{"compound": "orthorhombic CdPtCa", "space_group": "Pnma", "system": "(100) face", "method": "r2SCAN", "surface energy σ [J m-2]": 0.96}
{"compound": "hexagonal Rb2S2", "space_group": "P-62m", "system": "electron carriers", "method": "r2SCAN + spin-orbit coupling", "thermopower at 900 K for a doping level of 1e+18 cm⁻³ [μV/K]": -641, "thermopower at 900 K for a doping level of 1e+19 cm⁻³ [μV/K]": -444, "thermopower at 900 K for a doping level of 1e+20 cm⁻³ [μV/K]": -257, "thermopower at 900 K for a doping level of 1e+21 cm⁻³ [μV/K]": -120}
{"compound": "Y2Se2S", "space_group": "Cmcm", "system": "at 300 K", "method": "r2SCAN", "median free path of the heat carriers [nm]": 8.1, "median group velocity of heat-carrying phonons [km s⁻¹]": 2.1, "median heat-carrier lifetime [ps]": 4.1}
{"compound": "tetragonal Mn2YSi2", "space_group": "I4/mmm", "system": "(001) face", "method": "r2SCAN", "surface energy σ [J m-2]": 1.91}